When Ag$_{3}$In$_{2}$ (space group No. 164) is calculated with WC, the volume of the conventional unit cell is 102.6 Å³ and the number of atoms in the cell is 5.

When Fe$_{4}$Cu$_{5}$ (space group No. 139) is calculated with MACE-MPA-0 (machine-learned potential), the volume of the conventional unit cell is 217.1 Å³ and the number of atoms in the cell is 18.

We ran PET-MAD-S 1.6 (machine-learned potential) on Ca$_{2}$Y$_{2}$CAs$_{2}$ (space group No. 187) and found that its volume of the conventional unit cell is 181.4 Å³ and its number of formula units Z is 1.

When ZrNbSi (space group Pnma) is calculated with r2SCAN, the volume of the conventional unit cell is 216.7 Å³ and the number of formula units Z is 4.

When PdGeF6 (space group Fm-3m) is calculated with HSE06, the volume of the conventional unit cell (Z = 4) is 499.5 Å³.

When TiPtAg (space group No. 129) is calculated with PET-MAD-S 1.6 (machine-learned potential), the volume of the conventional unit cell (Z = 2) is 98.53 Å³.

We ran r2SCAN on NaAlGe (space group P4/nmm) and found that its volume of the conventional unit cell (Z = 2) is 126.4 Å³.

When Hf4Co7Ge6 (space group Im-3m) is calculated with PBE, the volume of the conventional unit cell is 483.5 Å³ and the number of atoms in the cell is 34.